{"formula": "B4 MgSe", "xc": "r²SCAN+rVV10", "conventional cell volume (Z = 2) [Å³]": 104.2}
{"formula": "rock-salt SrSe", "sg": "Fm-3m, cubic", "xc": "MACE-MPA-0+D3(BJ) (machine-learned potential)", "conventional cell volume [Å³]": 240.6, "number of formula units Z": 4, "volume per atom [Å³]": 30.08}
{"formula": "Ba2BiCuS5", "sg": "Cmc2_1, orthorhombic", "xc": "r²SCAN+rVV10", "conventional cell volume (Z = 4) [Å³]": 935.3, "volume per atom [Å³]": 25.98}
{"formula": "Tl3Tm3NpS8", "sg": "R-3m", "xc": "r²SCAN+rVV10", "conventional cell volume (hexagonal axes) [Å³]": 1200, "number of formula units Z": 3}
{"formula": "KLi3PbO4", "sg": "P-1, triclinic", "xc": "PBE", "conventional cell volume (Z = 2) [Å³]": 231.1, "volume per atom [Å³]": 12.84}
{"formula": "Co9Al2Ga", "sg": "Immm, orthorhombic", "xc": "PBEsol", "conventional cell volume [Å³]": 264.0, "number of atoms in the cell": 24}
{"formula": "Co6PtNi", "sg": "P4/mmm, tetragonal", "xc": "EAM (force field)", "conventional cell volume [Å³]": 91.62, "number of formula units Z": 1, "volume per atom [Å³]": 11.45}
{"formula": "MgScHf", "sg": "I4mm, tetragonal", "xc": "PBEsol", "conventional cell volume (6 atoms) [Å³]": 133.3}
{"formula": "ordered HgS0.75Te0.125Se0.125", "sg": "Cm, monoclinic", "xc": "r²SCAN", "conventional cell volume [Å³]": 881.3, "number of atoms in the cell": 32}
{"formula": "YAlN2", "sg": "P4/mmm, tetragonal", "xc": "PW91", "conventional cell volume [Å³]": 49.04, "number of formula units Z": 1}
{"formula": "CeB2C2", "sg": "P4/mbm", "xc": "r²SCAN", "conventional cell volume [Å³]": 110.0, "number of formula units Z": 2, "volume per atom [Å³]": 11.00}
{"formula": "Sc2Tc3Fe", "sg": "P63/mmc", "xc": "r²SCAN", "conventional cell volume [Å³]": 195.6, "number of atoms in the cell": 12}